Simulation summary

At the DFT (PBEsol) level, ZrWN (space group P3m1) shows a C13 of 177.7 GPa, a C33 of 440.7 GPa, a C44 of 111.0 GPa, an isotropically averaged Drude plasma energy of 4.983 eV, a bare in-plane plasma frequency ω_p,ab of 4.798 eV and an unscreened plasma frequency along c of 5.335 eV.
According to r2SCAN meta-GGA, L10 PtZn has a C13 of 167.4 GPa, a C33 of 235.6 GPa, a C44 of 85.47 GPa, an isotropically averaged Drude plasma energy of 7.627 eV, a bare in-plane plasma frequency ω_p,ab of 6.856 eV and an unscreened plasma frequency along c of 8.972 eV.
At the DFT (PBEsol) level, NiCu2Zn (space group P4/mmm, #123) shows a C13 of 138.7 GPa, a C33 of 229.1 GPa, a C44 of 104.6 GPa, a ν_VRH of 0.312, a speed of sound (longitudinal, polycrystalline) of 5.396 km s⁻¹ and a transverse wave speed c_T in a polycrystalline solid of 2.822 km s⁻¹.
According to DFT (PBEsol), Zn2STe (space group P-4m2, #115) (+1.2% equibiaxial strain in (001)) has a C13 of 48.17 GPa, a C33 of 78.10 GPa, a C44 of 36.35 GPa, an E(ε) − E(0) of 1.297 meV atom⁻¹, a ⟨σ_∥⟩ (tension positive) of 0.918 GPa and a ν_VRH of 0.299.